Simulation summary

formula; space group; theory; result
sodium tetrafluoroferrate; P-1; DFT-PBE; "unit cell volume 250.2 Å³; number of formula units Z 3; volume per atom 13.90 Å³"
Ag5Si; Amm2; PET-MAD-S 1.6 (machine-learned potential); "unit cell volume 202.8 Å³; number of formula units Z 2; volume per atom 16.90 Å³"
KSe; P63/mmc; DFT-PBEsol; conventional cell volume (8 atoms) 262.8 Å³
BrIMn; P3m1; r²SCAN+rVV10; conventional cell volume (3 atoms) 89.70 Å³
HfZrNbSe6; P3m1; PBE+D3(BJ); "cell volume 206.7 Å³; number of atoms in the cell 9"
O9Si4Sr; P-6c2; rigid-ion Morse (force field); conventional cell volume (Z = 2) 354.3 Å³
Cd2HgZn3Te6; P31m; B1WC; cell volume (Z = 1) 369.4 Å³
Be4GaRe; F-43m; DFT-PBE; "unit cell volume 240.0 Å³; number of formula units Z 4"